DFT results

At the r²SCAN level, the Ca-Ir-Ga-Al compound Ca2Ir2Ga3Al [Cm] shows a PDOS(EF) of calcium 3d orbitals per eV per atom of Ca of 0.32, a PDOS(EF) of iridium 5d orbitals per eV per atom of Ir of 0.45, a PDOS(EF) of gallium 4s orbitals per eV per atom of Ga of 0.053, a PDOS(EF) of gallium 4p orbitals per eV per atom of Ga of 0.44 and a PDOS(EF) of aluminum 3p orbitals per eV per atom of Al of 0.42.